{"compound": "tetragonal intermetallic MgPt2Zn", "space_group": "I4/mmm, No. 139", "method": "r2SCAN", "remark": "metallic, and in good metals electrons carry most of the heat", "ratio of bulk modulus to shear modulus": 2.42, "longitudinal acoustic velocity [km s⁻¹]": 4.35, "S-wave velocity V_S [km s⁻¹]": 2.25, "average acoustic velocity [km s⁻¹]": 2.52, "Debye temperature [K]": 306, "minimum lattice thermal conductivity κ_min [W/m·K]": 0.82}
{"compound": "hexagonal intermetallic Zr3RhIr2Ga3", "space_group": "P-62m, No. 189", "method": "r2SCAN", "remark": "metallic, and in good metals electrons carry most of the heat", "ratio of bulk modulus to shear modulus": 2.82, "longitudinal acoustic velocity [km s⁻¹]": 4.92, "S-wave velocity V_S [km s⁻¹]": 2.41, "average acoustic velocity [km s⁻¹]": 2.71, "Debye temperature [K]": 313, "minimum lattice thermal conductivity κ_min [W/m·K]": 0.82}
{"compound": "cubic praseodymium aluminum nitride (Pr3AlN)", "space_group": "Pm-3m, No. 221", "method": "r2SCAN+rVV10", "remark": "metallic, and in good metals electrons carry most of the heat", "ratio of bulk modulus to shear modulus": 1.44, "longitudinal acoustic velocity [km s⁻¹]": 5.06, "S-wave velocity V_S [km s⁻¹]": 3.04, "average acoustic velocity [km s⁻¹]": 3.36, "Debye temperature [K]": 341, "minimum lattice thermal conductivity κ_min [W/m·K]": 0.72}
{"compound": "cubic intermetallic SrMg3Ni", "space_group": "Pm-3m, No. 221", "method": "r2SCAN", "remark": "metallic, and in good metals electrons carry most of the heat", "ratio of bulk modulus to shear modulus": 1.91, "longitudinal acoustic velocity [km s⁻¹]": 4.81, "S-wave velocity V_S [km s⁻¹]": 2.67, "average acoustic velocity [km s⁻¹]": 2.97, "Debye temperature [K]": 304, "minimum lattice thermal conductivity κ_min [W/m·K]": 0.67}
{"compound": "AgZn6Al3", "space_group": "P-3m1", "method": "r2SCAN", "remark": "metallic, and in good metals electrons carry most of the heat", "ratio of bulk modulus to shear modulus": 3.05, "longitudinal acoustic velocity [km s⁻¹]": 4.55, "S-wave velocity V_S [km s⁻¹]": 2.17, "average acoustic velocity [km s⁻¹]": 2.44, "Debye temperature [K]": 294, "minimum lattice thermal conductivity κ_min [W/m·K]": 0.81}
{"compound": "tetragonal intermetallic FePd3", "space_group": "I4/mmm, No. 139", "method": "r2SCAN", "remark": "metallic, and in good metals electrons carry most of the heat", "ratio of bulk modulus to shear modulus": 3.00, "longitudinal acoustic velocity [km s⁻¹]": 4.96, "S-wave velocity V_S [km s⁻¹]": 2.38, "average acoustic velocity [km s⁻¹]": 2.68, "Debye temperature [K]": 328, "minimum lattice thermal conductivity κ_min [W/m·K]": 0.92}
{"compound": "hexagonal calcium hafnium nitride (CaHf2N3)", "space_group": "P63/mmc, No. 194", "method": "r2SCAN", "remark": "metallic, and in good metals electrons carry most of the heat", "ratio of bulk modulus to shear modulus": 1.40, "longitudinal acoustic velocity [km s⁻¹]": 6.42, "S-wave velocity V_S [km s⁻¹]": 3.89, "average acoustic velocity [km s⁻¹]": 4.30, "Debye temperature [K]": 551, "minimum lattice thermal conductivity κ_min [W/m·K]": 1.5}
{"compound": "orthorhombic lanthanum indium oxide", "space_group": "Pnma, No. 62", "method": "r2SCAN", "ratio of bulk modulus to shear modulus": 2.53, "longitudinal acoustic velocity [km s⁻¹]": 5.84, "S-wave velocity V_S [km s⁻¹]": 2.97, "average acoustic velocity [km s⁻¹]": 3.33, "Debye temperature [K]": 411, "minimum lattice thermal conductivity κ_min [W/m·K]": 1.1}
{"compound": "CaHfO3", "space_group": "P4mm", "method": "r2SCAN", "ratio of bulk modulus to shear modulus": 3.85, "longitudinal acoustic velocity [km s⁻¹]": 5.46, "S-wave velocity V_S [km s⁻¹]": 2.40, "average acoustic velocity [km s⁻¹]": 2.71, "Debye temperature [K]": 336, "minimum lattice thermal conductivity κ_min [W/m·K]": 0.99}
{"compound": "LiNbO3-type zinc tin trioxide", "method": "r2SCAN", "ratio of bulk modulus to shear modulus": 2.31, "longitudinal acoustic velocity [km s⁻¹]": 6.69, "S-wave velocity V_S [km s⁻¹]": 3.50, "average acoustic velocity [km s⁻¹]": 3.92, "Debye temperature [K]": 521, "minimum lattice thermal conductivity κ_min [W/m·K]": 1.5}
{"compound": "hexagonal yttrium tantalum nitride (YTaN2)", "space_group": "P63/mmc, No. 194", "method": "r2SCAN", "remark": "metallic, and in good metals electrons carry most of the heat", "ratio of bulk modulus to shear modulus": 1.49, "longitudinal acoustic velocity [km s⁻¹]": 6.94, "S-wave velocity V_S [km s⁻¹]": 4.13, "average acoustic velocity [km s⁻¹]": 4.57, "Debye temperature [K]": 594, "minimum lattice thermal conductivity κ_min [W/m·K]": 1.6}
{"compound": "Mn3Au4", "space_group": "I4/mmm", "method": "r2SCAN", "remark": "metallic, and in good metals electrons carry most of the heat", "ratio of bulk modulus to shear modulus": 3.46, "longitudinal acoustic velocity [km s⁻¹]": 3.48, "S-wave velocity V_S [km s⁻¹]": 1.59, "average acoustic velocity [km s⁻¹]": 1.79, "Debye temperature [K]": 210, "minimum lattice thermal conductivity κ_min [W/m·K]": 0.57}